Computed values

r²SCAN run on Zn2Mg9Sr (I41/amd, no. 141) finished: reflectivity (450 nm) = 82 %, reflectivity (550 nm) = 79 %, reflectivity (633 nm) = 80 %, reflectivity (650 nm) = 79 %
r²SCAN run on SnCuLaS3 (P21/m, no. 11) finished: incompressibility = 49 GPa
r²SCAN+SOC run on Co8Ir (I4/mmm) finished: magnetocrystalline anisotropy constant = -1.14 MJ/m³, magnetic anisotropy energy (MAE) = -0.091 meV per magnetic atom, spin magnetization μ₀M = 1.83 T
r²SCAN+U shifted to the HSE06 gap run on NbFe2MgO6 (P1, no. 1) finished: long-wavelength index of refraction = 2.22, electronic part of the relative permittivity (εel) = 4.91, RI at 589 nm = 2.34, optical anisotropy Δn in the long-wavelength limit = 0.123, Δn at 589 nm = 0.150, E_onset (direct absorption, α = 1/μm) = 2.89 eV
r²SCAN run on In3Ir2Ba2 (C2/m, no. 12) finished: imaginary part of the interband dielectric function at 3 eV = 13, imaginary part of the interband dielectric function at 5 eV = 5.6
PBEsol run on CuPt6Cr (Fm-3m, no. 225), at 6 GPa (remark: doubtful) finished: magnetic moment per atom = 0.25 μB/atom
r²SCAN run on Yb4As3 (I-43d), neutral Xe interstitial, 28-atom cell finished: max. displacement of host atoms = 1.083 angstrom
r²SCAN run on LN-type zinc tin trioxide finished: powder d_eff = 1.54 pm/V, max. d_SHG (all polarizations parallel) = 2.12 pm/V, Miller's delta = 0.042 pm/V